With HSE06+SOC, we obtain for Cu2InAlSe4 (copper indium aluminum selenide) (I-42m) a undoped conductivity over relaxation time (600 K) of 5.9e-05 ×10¹⁸ per Ω m s and a undoped conductivity over relaxation time (900 K) of 0.0048 ×10¹⁸ per Ω m s. With r2SCAN+SOC, we obtain for Cd4TeSe2S (I-42m) (remark: The undoped crystal's own electrons and holes change the coefficient by 10 μV/K or more up to 10¹⁸ per cm³ at 900 K, and the second set's often at heavier doping and lower temperature too. Those values hang on the gap, and on giving electrons and holes the same relaxation time. r2SCAN usually makes a gap too narrow. HSE06 gives these bands a gap of 1.43 eV) a undoped conductivity over relaxation time (a, 600 K) of 0.00019 ×10¹⁸ per Ω m s, a undoped conductivity over relaxation time (a, 900 K) of 0.0098 ×10¹⁸ per Ω m s, a undoped conductivity over relaxation time (c, 600 K) of 0.00020 ×10¹⁸ per Ω m s and a undoped conductivity over relaxation time (c, 900 K) of 0.010 ×10¹⁸ per Ω m s. With HSE06+SOC, we obtain for Hf2N2S (P-3m1) a undoped conductivity over relaxation time (a, 900 K) of 8.2e-05 ×10¹⁸ per Ω m s and a undoped conductivity over relaxation time (c, 900 K) of 7.6e-05 ×10¹⁸ per Ω m s. With r2SCAN+SOC, we obtain for MoN2 (molybdenum nitride) (P-6m2) (remark: The undoped crystal's own electrons and holes change the coefficient by 10 μV/K or more up to 10¹⁸ per cm³ at 900 K, and the second set's often at heavier doping and lower temperature too. Those values hang on the gap, and on giving electrons and holes the same relaxation time. r2SCAN usually makes a gap too narrow. HSE06 gives these bands a gap of 1.17 eV) a undoped conductivity over relaxation time (a, 600 K) of 0.00040 ×10¹⁸ per Ω m s, a undoped conductivity over relaxation time (a, 900 K) of 0.020 ×10¹⁸ per Ω m s, a undoped conductivity over relaxation time (c, 600 K) of 0.00042 ×10¹⁸ per Ω m s and a undoped conductivity over relaxation time (c, 900 K) of 0.023 ×10¹⁸ per Ω m s. With r2SCAN+SOC, we obtain for CuNbO3 (copper niobium oxide) (P21/c) (remark: The undoped crystal's own electrons and holes change the coefficient by 10 μV/K or more up to 10¹⁸ per cm³ at 600 K and up to 10²⁰ at 900 K, and the second set's often at heavier doping and lower temperature too. Those values, of which some even have their sign reversed, hang on the gap, and on giving electrons and holes the same relaxation time. r2SCAN usually makes a gap too narrow. HSE06 gives these bands a gap of 1.80 eV) a undoped conductivity over relaxation time (best conducting, 600 K) of 0.0071 ×10¹⁸ per Ω m s, a undoped conductivity over relaxation time (best conducting, 900 K) of 0.18 ×10¹⁸ per Ω m s, a undoped conductivity over relaxation time (second, 600 K) of 0.0070 ×10¹⁸ per Ω m s, a undoped conductivity over relaxation time (second, 900 K) of 0.17 ×10¹⁸ per Ω m s, a undoped conductivity over relaxation time (third, 600 K) of 0.0027 ×10¹⁸ per Ω m s and a undoped conductivity over relaxation time (third, 900 K) of 0.085 ×10¹⁸ per Ω m s. With r2SCAN+SOC, we obtain for ZnWN2 (zinc tungsten nitride) (P63/mmc) (remark: The undoped crystal's own electrons and holes change the coefficient by 10 μV/K or more up to 10¹⁸ per cm³ at 600 K and up to 10¹⁹ at 900 K, and the second set's often at heavier doping and lower temperature too. Those values, of which some even have their sign reversed, hang on the gap, and on giving electrons and holes the same relaxation time. r2SCAN usually makes a gap too narrow. HSE06 gives these bands a gap of 0.95 eV) a undoped conductivity over relaxation time (a, 600 K) of 0.063 ×10¹⁸ per Ω m s, a undoped conductivity over relaxation time (a, 900 K) of 0.54 ×10¹⁸ per Ω m s, a undoped conductivity over relaxation time (c, 300 K) of 0.00024 ×10¹⁸ per Ω m s, a undoped conductivity over relaxation time (c, 600 K) of 0.074 ×10¹⁸ per Ω m s and a undoped conductivity over relaxation time (c, 900 K) of 0.64 ×10¹⁸ per Ω m s. Calculations on ordered Sn0.25Ge0.5Si0.25 (I-42d) with HSE06+SOC yield a undoped conductivity over relaxation time (600 K) of 0.0011 ×10¹⁸ per Ω m s and a undoped conductivity over relaxation time (900 K) of 0.044 ×10¹⁸ per Ω m s. Calculations on BaTe2 (barium telluride) (Pnma) with r2SCAN+SOC (remark: The undoped crystal's own electrons and holes change the coefficient by 10 μV/K or more up to 10¹⁸ per cm³ at 600 K and up to 10¹⁹ at 900 K, and the second set's often at heavier doping and lower temperature too. Those values, of which some even have their sign reversed, hang on the gap, and on giving electrons and holes the same relaxation time. r2SCAN usually makes a gap too narrow. HSE06 gives these bands a gap of 0.76 eV) yield a undoped conductivity over relaxation time (a, 300 K) of 3.6e-05 ×10¹⁸ per Ω m s, a undoped conductivity over relaxation time (a, 600 K) of 0.026 ×10¹⁸ per Ω m s, a undoped conductivity over relaxation time (a, 900 K) of 0.25 ×10¹⁸ per Ω m s, a undoped conductivity over relaxation time (b, 300 K) of 0.00012 ×10¹⁸ per Ω m s, a undoped conductivity over relaxation time (b, 600 K) of 0.084 ×10¹⁸ per Ω m s and a undoped conductivity over relaxation time (b, 900 K) of 0.88 ×10¹⁸ per Ω m s. Calculations on Cu2ZnSnS4 (copper zinc tin sulfide) (P-42c) with HSE06+SOC yield a undoped conductivity over relaxation time (900 K) of 0.0023 ×10¹⁸ per Ω m s. Calculations on Sn5TeS4 (C2/m) with r2SCAN+SOC (remark: The undoped crystal's own electrons and holes change the coefficient by 10 μV/K or more up to 10¹⁹ per cm³ at 300 K, up to 10¹⁹ at 600 K and up to 10²⁰ at 900 K, and the second set's often at heavier doping and lower temperature too. Those values hang on the gap, and on giving electrons and holes the same relaxation time. r2SCAN can close a real gap. HSE06 gives these bands no gap) yield a undoped conductivity over relaxation time (600 K) of 4.5 ×10¹⁸ per Ω m s and a undoped conductivity over relaxation time (900 K) of 9.3 ×10¹⁸ per Ω m s. Calculations on Bi4O4Se3 (Amm2) with r2SCAN+SOC (remark: The undoped crystal's own electrons and holes change the coefficient by 10 μV/K or more up to 10¹⁹ per cm³ at 600 K and up to 10¹⁹ at 900 K, and the second set's often at heavier doping and lower temperature too. Those values hang on the gap, and on giving electrons and holes the same relaxation time. r2SCAN usually makes a gap too narrow. HSE06 gives these bands a gap of 0.71 eV) yield a undoped conductivity over relaxation time (c, 300 K) of 0.00067 ×10¹⁸ per Ω m s, a undoped conductivity over relaxation time (c, 600 K) of 0.061 ×10¹⁸ per Ω m s and a undoped conductivity over relaxation time (c, 900 K) of 0.30 ×10¹⁸ per Ω m s. With HSE06+SOC, we obtain for ordered Cd0.8Zn0.2O (I4) a undoped conductivity over relaxation time (600 K) of 0.00049 ×10¹⁸ per Ω m s and a undoped conductivity over relaxation time (900 K) of 0.027 ×10¹⁸ per Ω m s.